{"compound": "YV2Pd9", "space_group": "P4/mmm, tetragonal", "method": "GGA-PBEsol", "density of states N(E) averaged over approximately EF ± 0.4 eV [states/eV per atom]": 0.765, "spin polarisation near the Fermi level [%]": 64.50, "highest spin magnetic moment among all atomic sites [μ_B]": 0.991}
{"compound": "TeO2", "space_group": "C2/c, monoclinic", "system": "T/K = 600", "method": "r2SCAN+rVV10", "median vg (heat carriers, highest-κ direction) [km/s]": 2.3, "median lifetime of phonons carrying heat along the best-conducting direction [ps]": 5.3}
{"compound": "2H-WSe2", "system": "Ga(W)", "method": "r2SCAN+rVV10 with HSE06 band edges", "remark": "further charges may be stable", "emission FWHM at room temperature for electron capture in charge state 0 [eV]": 0.16}
{"compound": "BaLaNi2Sb2", "space_group": "P-3m1, trigonal", "method": "r2SCAN+rVV10", "per-atom electron population of the occupied Ba(5p) states": 6.0, "occupied Ba 5p band center relative to the Fermi level [eV]": -13.56, "per-atom electron population of the occupied La(5d) states": 2.1, "per-atom electron population of the occupied La(4f) states": 0.2, "occupied La 4f band center relative to the Fermi level [eV]": -1.33, "per-atom electron population of the occupied Ni(3d) states": 9.0}